Calculated properties

At the r2SCAN+U+rVV10 level, VIrI6 in P-31m shows a unit cell volume of 276.3 Å³, a number of atoms in the cell of 8 and a volume per atom of 34.54 Å³.
According to r2SCAN+rVV10, C14 Mn2Ta has a unit cell volume (Z = 4) of 168.2 Å³ and a volume per atom of 14.02 Å³.
At the r2SCAN+rVV10 level, GeBr2 in Fdd2 shows a unit cell volume of 2202 Å³ and a number of formula units Z of 24.
At the PET-MAD-S 1.6 (machine-learned potential) level, CuAg2AsSe4 in Ama2 shows a unit cell volume of 760.1 Å³, a number of atoms in the cell of 32 and a volume per atom of 23.75 Å³.
According to r2SCAN, BiIn2O2 in Fmmm has a unit cell volume of 382.5 Å³ and a number of formula units Z of 4.
At the r2SCAN+SOC level, ThCu2Sn2 in P4/nmm shows a unit cell volume (Z = 2) of 207.6 Å³.
According to r2SCAN+rVV10, AuAgTe2Se2 in P2/c has a unit cell volume (Z = 2) of 309.4 Å³.
At the PBE level, HfGeTe4 in Cmc2_1 shows a unit cell volume (Z = 4) of 765.1 Å³ and a volume per atom of 31.88 Å³.
According to r2SCAN+rVV10, Pb6S5 in C2/m has a unit cell volume of 599.3 Å³ and a number of formula units Z of 2.
According to PBE, MnCdSe2 in P3m1 (remark: not the ground state) has a unit cell volume (Z = 1) of 110.5 Å³.
According to PET-OMat-S (machine-learned potential), Ga4AlN4P in Cm has a unit cell volume of 259.5 Å³, a number of formula units Z of 2 and a volume per atom of 12.97 Å³.
According to PBEsol, rutile-type IrO2 has a unit cell volume (Z = 2) of 63.06 Å³.